Pb6AmF15 in No. 160
functional: r²SCAN
energy above the convex hull: 23 meV atom⁻¹
cohesive energy (E_coh): 4.27 eV atom⁻¹
ρ_calc: 8.22 g/cm^3
heat of formation with spin-orbit effects included: -2.701 eV atom⁻¹

CsCdAsSe3 in No. 14
functional: r2SCAN+rVV10
energy above the convex hull: 0.0 meV atom⁻¹
cohesive energy (E_coh): 2.97 eV atom⁻¹
ρ_calc: 4.76 g/cm^3